{"formula": "In0.3125Ga0.6875As/AlAs0.75Sb0.25 on In0.3125Ga0.6875As(001)", "xc": "HSE06+SOC", "CBO (AlAs0.75Sb0.25 − In0.3125Ga0.6875As) [eV]": 0.617, "VBO (In0.3125Ga0.6875As − AlAs0.75Sb0.25) [eV]": 0.210, "calculated band gap Eg of In0.3125Ga0.6875As [eV]": 0.793, "calculated band gap Eg of AlAs0.75Sb0.25 [eV]": 1.62}
{"formula": "In0.0625Al0.9375Sb/In0.6875Al0.3125As0.5625Sb0.4375 heterojunction, strained to GaSb (001)", "xc": "HSE06+SOC", "CBO (In0.6875Al0.3125As0.5625Sb0.4375 − In0.0625Al0.9375Sb) [eV]": -0.787, "VBO (In0.0625Al0.9375Sb − In0.6875Al0.3125As0.5625Sb0.4375) [eV]": 0.024, "calculated band gap Eg of In0.0625Al0.9375Sb [eV]": 1.402, "calculated band gap Eg of In0.6875Al0.3125As0.5625Sb0.4375 [eV]": 0.639}
{"formula": "K0.5Na0.5Ta0.5Nb0.5O3/LaGaO3 on SrTiO3(001)", "xc": "a dielectric-dependent hybrid+SOC", "remark": "this method failed a lab check: barrier for electrons", "CBO (LaGaO3 − K0.5Na0.5Ta0.5Nb0.5O3) [eV]": 2.279}
{"formula": "Ba0.5Ca0.5ZrO3/SrZr0.75Hf0.25O3 on PrScO3(001)", "xc": "a dielectric-dependent hybrid+SOC", "remark": "this method failed a lab check: barrier for electrons", "CBO (SrZr0.75Hf0.25O3 − Ba0.5Ca0.5ZrO3) [eV]": 0.476}
{"formula": "Al0.0625Ga0.9375P0.1875Sb0.8125/Hg0.0625Cd0.5625Mg0.375Se heterojunction, strained to AlP0.125Sb0.875 (110)", "xc": "HSE06+SOC", "remark": "this method failed a lab check: barrier for electrons", "CBO (Hg0.0625Cd0.5625Mg0.375Se − Al0.0625Ga0.9375P0.1875Sb0.8125) [eV]": -0.276}
{"formula": "germanium/Al0.8125Ga0.1875As0.8125Sb0.1875 heterojunction, strained to GaAs (110)", "xc": "HSE06+SOC", "remark": "this method failed a lab check: barrier for electrons", "CBO (Al0.8125Ga0.1875As0.8125Sb0.1875 − Ge) [eV]": 0.0183}
{"formula": "aluminum antimonide/Al0.375Ga0.625Sb heterojunction, strained to GaSb (110)", "xc": "HSE06+SOC", "CBO (Al0.375Ga0.625Sb − AlSb) [eV]": -0.119, "VBO (AlSb − Al0.375Ga0.625Sb) [eV]": -0.266, "calculated band gap Eg of AlSb [eV]": 1.433, "calculated band gap Eg of Al0.375Ga0.625Sb [eV]": 1.047}
{"formula": "AlAs0.375P0.625/gallium arsenide heterojunction, strained to GaAs (001)", "xc": "HSE06+SOC", "CBO (GaAs − AlAs0.375P0.625) [eV]": 0.188, "VBO (AlAs0.375P0.625 − GaAs) [eV]": -0.779, "calculated band gap Eg of AlAs0.375P0.625 [eV]": 1.895, "calculated band gap Eg of GaAs [eV]": 1.304}
{"formula": "β-AlGaO3/β-Al0.75Ga1.25O3 heterojunction, strained to β-Al0.75Ga1.25O3 (001)", "xc": "a dielectric-dependent hybrid+SOC", "CBO (β-Al0.75Ga1.25O3 − β-AlGaO3) [eV]": -0.277, "calculated band gap Eg of β-AlGaO3 [eV]": 6.276, "calculated band gap Eg of β-Al0.75Ga1.25O3 [eV]": 5.937}
{"formula": "β-AlIn0.25Ga0.75O3/β-Al0.25Ga1.75O3 heterojunction, strained to β-AlIn0.25Ga0.75O3 (−201)", "xc": "a dielectric-dependent hybrid+SOC", "CBO (β-Al0.25Ga1.75O3 − β-AlIn0.25Ga0.75O3) [eV]": -0.472, "calculated band gap Eg of β-AlIn0.25Ga0.75O3 [eV]": 5.769, "calculated band gap Eg of β-Al0.25Ga1.75O3 [eV]": 5.293}
{"formula": "In0.5625Ga0.4375As0.5625P0.4375/In0.625Al0.375As on InP(001)", "xc": "HSE06+SOC", "CBO (In0.625Al0.375As − In0.5625Ga0.4375As0.5625P0.4375) [eV]": 0.163, "VBO (In0.5625Ga0.4375As0.5625P0.4375 − In0.625Al0.375As) [eV]": 0.0437, "calculated band gap Eg of In0.5625Ga0.4375As0.5625P0.4375 [eV]": 0.942, "calculated band gap Eg of In0.625Al0.375As [eV]": 1.15}
{"formula": "In0.125Ga0.875As0.9375P0.0625/Al0.6875Ga0.3125As0.5625P0.4375 heterojunction, strained to GaAs (110)", "xc": "HSE06+SOC", "CBO (Al0.6875Ga0.3125As0.5625P0.4375 − In0.125Ga0.875As0.9375P0.0625) [eV]": 0.216, "VBO (In0.125Ga0.875As0.9375P0.0625 − Al0.6875Ga0.3125As0.5625P0.4375) [eV]": 0.587, "calculated band gap Eg of In0.125Ga0.875As0.9375P0.0625 [eV]": 1.176, "calculated band gap Eg of Al0.6875Ga0.3125As0.5625P0.4375 [eV]": 1.979}
{"formula": "Al0.4375Ga0.5625As/GaAs0.8125Sb0.1875 heterojunction, strained to In0.5625Ga0.4375P (110)", "xc": "HSE06+SOC", "CBO (GaAs0.8125Sb0.1875 − Al0.4375Ga0.5625As) [eV]": -0.301, "VBO (Al0.4375Ga0.5625As − GaAs0.8125Sb0.1875) [eV]": -0.514, "calculated band gap Eg of Al0.4375Ga0.5625As [eV]": 1.815, "calculated band gap Eg of GaAs0.8125Sb0.1875 [eV]": 1.000}
{"formula": "In0.1875Ga0.8125As0.8125P0.1875/aluminum arsenide heterojunction, strained to GaAs (001)", "xc": "HSE06+SOC", "CBO (AlAs − In0.1875Ga0.8125As0.8125P0.1875) [eV]": 0.192, "VBO (In0.1875Ga0.8125As0.8125P0.1875 − AlAs) [eV]": 0.548, "calculated band gap Eg of In0.1875Ga0.8125As0.8125P0.1875 [eV]": 1.232, "calculated band gap Eg of AlAs [eV]": 1.971}
{"formula": "In0.625Al0.0625Ga0.3125P/Al0.8125Ga0.1875As on GaAs(001)", "xc": "HSE06+SOC", "CBO (Al0.8125Ga0.1875As − In0.625Al0.0625Ga0.3125P) [eV]": 0.140, "VBO (In0.625Al0.0625Ga0.3125P − Al0.8125Ga0.1875As) [eV]": -0.010, "calculated band gap Eg of In0.625Al0.0625Ga0.3125P [eV]": 1.837, "calculated band gap Eg of Al0.8125Ga0.1875As [eV]": 1.967}
{"formula": "strontium stannate/potassium tantalate heterojunction, strained to GdScO3 (001)", "xc": "a dielectric-dependent hybrid+SOC", "remark": "this method failed a lab check: barrier for electrons", "CBO (KTaO3 − SrSnO3) [eV]": -0.317}
{"formula": "Zn0.9375Mg0.0625Se/In0.4375Al0.375Ga0.1875P on In0.75Ga0.25P(110)", "xc": "HSE06+SOC", "remark": "this method failed a lab check: barrier for electrons", "CBO (In0.4375Al0.375Ga0.1875P − Zn0.9375Mg0.0625Se) [eV]": 0.285}
{"formula": "In0.25Al0.375Ga0.375Sb/In0.6875Ga0.3125As0.4375Sb0.5625 heterojunction, strained to GaSb (001)", "xc": "HSE06+SOC", "CBO (In0.6875Ga0.3125As0.4375Sb0.5625 − In0.25Al0.375Ga0.375Sb) [eV]": -0.892, "VBO (In0.25Al0.375Ga0.375Sb − In0.6875Ga0.3125As0.4375Sb0.5625) [eV]": 0.093, "calculated band gap Eg of In0.25Al0.375Ga0.375Sb [eV]": 0.932, "calculated band gap Eg of In0.6875Ga0.3125As0.4375Sb0.5625 [eV]": 0.133}
{"formula": "In0.125Al0.875As0.25Sb0.75/AlAs0.4375Sb0.5625 heterojunction, strained to InAs (001)", "xc": "HSE06+SOC", "CBO (AlAs0.4375Sb0.5625 − In0.125Al0.875As0.25Sb0.75) [eV]": -0.213, "VBO (In0.125Al0.875As0.25Sb0.75 − AlAs0.4375Sb0.5625) [eV]": 0.110, "calculated band gap Eg of In0.125Al0.875As0.25Sb0.75 [eV]": 1.439, "calculated band gap Eg of AlAs0.4375Sb0.5625 [eV]": 1.336}
{"formula": "Si0.09375Ge0.90625/Hg0.3125Zn0.6875S0.875Se0.125 heterojunction, strained to Ge (110)", "xc": "HSE06+SOC", "remark": "this method failed a lab check: barrier for electrons", "CBO (Hg0.3125Zn0.6875S0.875Se0.125 − Si0.09375Ge0.90625) [eV]": -0.478}
{"formula": "In0.25Al0.3125Ga0.4375N/In0.25Al0.75N heterojunction, strained to ZnO (0001)", "xc": "HSE06+SOC", "CBO (In0.25Al0.75N − In0.25Al0.3125Ga0.4375N) [eV]": 0.440, "calculated band gap Eg of In0.25Al0.3125Ga0.4375N [eV]": 2.881, "calculated band gap Eg of In0.25Al0.75N [eV]": 3.556}
{"formula": "β-Al0.25In0.5Ga1.25O3/β-Ga2O3 heterojunction, strained to β-Ga2O3 (010)", "xc": "a dielectric-dependent hybrid+SOC", "CBO (β-Ga2O3 − β-Al0.25In0.5Ga1.25O3) [eV]": 0.306, "calculated band gap Eg of β-Al0.25In0.5Ga1.25O3 [eV]": 4.582, "calculated band gap Eg of β-Ga2O3 [eV]": 5.041}
{"formula": "Zn0.5Cd0.5Se/magnesium selenide heterojunction, strained to InP (001)", "xc": "HSE06+SOC", "CBO (MgSe − Zn0.5Cd0.5Se) [eV]": 0.932, "VBO (Zn0.5Cd0.5Se − MgSe) [eV]": 0.841, "calculated band gap Eg of Zn0.5Cd0.5Se [eV]": 1.75, "calculated band gap Eg of MgSe [eV]": 3.52}
{"formula": "In0.625Ga0.375As0.6875P0.3125/In0.3125Al0.6875As heterojunction, strained to InP (001)", "xc": "HSE06+SOC", "CBO (In0.3125Al0.6875As − In0.625Ga0.375As0.6875P0.3125) [eV]": 0.702, "VBO (In0.625Ga0.375As0.6875P0.3125 − In0.3125Al0.6875As) [eV]": 0.197, "calculated band gap Eg of In0.625Ga0.375As0.6875P0.3125 [eV]": 0.810, "calculated band gap Eg of In0.3125Al0.6875As [eV]": 1.71}
{"formula": "Hg0.1875Cd0.8125Te/magnesium telluride heterojunction, strained to CdTe (001)", "xc": "HSE06+SOC", "CBO (MgTe − Hg0.1875Cd0.8125Te) [eV]": 1.255, "VBO (Hg0.1875Cd0.8125Te − MgTe) [eV]": 0.761, "calculated band gap Eg of Hg0.1875Cd0.8125Te [eV]": 0.919, "calculated band gap Eg of MgTe [eV]": 2.935}
{"formula": "In0.25Al0.1875Ga0.5625As0.25Sb0.75/GaAs0.1875Sb0.8125 on InAs(001)", "xc": "HSE06+SOC", "CBO (GaAs0.1875Sb0.8125 − In0.25Al0.1875Ga0.5625As0.25Sb0.75) [eV]": -0.110, "VBO (In0.25Al0.1875Ga0.5625As0.25Sb0.75 − GaAs0.1875Sb0.8125) [eV]": -0.112, "calculated band gap Eg of In0.25Al0.1875Ga0.5625As0.25Sb0.75 [eV]": 0.643, "calculated band gap Eg of GaAs0.1875Sb0.8125 [eV]": 0.422}
{"formula": "GaAs/Al0.5Ga0.5As on GaAs(001)", "xc": "HSE06+SOC", "CBO (Al0.5Ga0.5As − GaAs) [eV]": 0.362, "VBO (GaAs − Al0.5Ga0.5As) [eV]": 0.288, "calculated band gap Eg of GaAs [eV]": 1.30, "calculated band gap Eg of Al0.5Ga0.5As [eV]": 1.95, "expt.": "the interface of GaAs with Ga0.5Al0.5As: valence band offset 210 meV (GaAs's edge is the higher, deduced from modulation-doped p-channel heterojunction)"}
{"formula": "gallium arsenide/In0.1875Al0.5Ga0.3125As heterojunction, strained to GaAs (001)", "xc": "HSE06+SOC", "CBO (In0.1875Al0.5Ga0.3125As − GaAs) [eV]": 0.247, "VBO (GaAs − In0.1875Al0.5Ga0.3125As) [eV]": 0.224, "calculated band gap Eg of GaAs [eV]": 1.30, "calculated band gap Eg of In0.1875Al0.5Ga0.3125As [eV]": 1.78}
{"formula": "Al0.6875Ga0.3125N/Al0.8125Ga0.1875N heterojunction, strained to GaN (0001)", "xc": "HSE06+SOC", "CBO (Al0.8125Ga0.1875N − Al0.6875Ga0.3125N) [eV]": 0.199, "calculated band gap Eg of Al0.6875Ga0.3125N [eV]": 4.447, "calculated band gap Eg of Al0.8125Ga0.1875N [eV]": 4.669}
{"formula": "In0.5Al0.5Sb/InAs0.3125Sb0.6875 heterojunction, strained to InAs0.3125Sb0.6875 (110)", "xc": "HSE06+SOC", "remark": "a layer has next to no gap", "CBO (InAs0.3125Sb0.6875 − In0.5Al0.5Sb) [eV]": -0.891, "VBO (In0.5Al0.5Sb − InAs0.3125Sb0.6875) [eV]": -0.074, "calculated band gap Eg of In0.5Al0.5Sb [eV]": 0.899, "calculated band gap Eg of InAs0.3125Sb0.6875 [eV]": -0.066}
{"formula": "Al0.8125Ga0.1875P/AlP on GaP(001)", "xc": "HSE06+SOC", "CBO (AlP − Al0.8125Ga0.1875P) [eV]": -0.110, "VBO (Al0.8125Ga0.1875P − AlP) [eV]": 0.106, "calculated band gap Eg of Al0.8125Ga0.1875P [eV]": 2.208, "calculated band gap Eg of AlP [eV]": 2.204}
{"formula": "Al0.9375Ga0.0625P/gallium arsenide heterojunction, strained to GaAs (001)", "xc": "HSE06+SOC", "CBO (GaAs − Al0.9375Ga0.0625P) [eV]": 0.304, "VBO (Al0.9375Ga0.0625P − GaAs) [eV]": -0.870, "calculated band gap Eg of Al0.9375Ga0.0625P [eV]": 1.870, "calculated band gap Eg of GaAs [eV]": 1.304}